Calculated properties

Ge0.625Si0.375/Ge heterojunction on Si0.125Ge0.875(001) / HSE06 with spin–orbit coupling / conduction-band offset (Ge minus Ge0.625Si0.375) 0.193 eV / valence-band offset (Ge0.625Si0.375 minus Ge) -0.282 eV / theoretical band gap of Ge0.625Si0.375 0.796 eV / theoretical band gap of Ge 0.707 eV
GaAs/In0.125Al0.875As0.625P0.375 heterojunction on GaAs(001) / HSE06 with spin–orbit coupling / conduction-band offset (In0.125Al0.875As0.625P0.375 minus GaAs) 0.042 eV / valence-band offset (GaAs minus In0.125Al0.875As0.625P0.375) 0.635 eV / theoretical band gap of GaAs 1.304 eV / theoretical band gap of In0.125Al0.875As0.625P0.375 1.982 eV
AlAs0.5625Sb0.4375/In0.0625Ga0.9375Sb on InP0.9375Sb0.0625(001) / HSE06 with spin–orbit coupling / conduction-band offset (In0.0625Ga0.9375Sb minus AlAs0.5625Sb0.4375) 0.076 eV / valence-band offset (AlAs0.5625Sb0.4375 minus In0.0625Ga0.9375Sb) -0.957 eV / theoretical band gap of AlAs0.5625Sb0.4375 1.504 eV / theoretical band gap of In0.0625Ga0.9375Sb 0.623 eV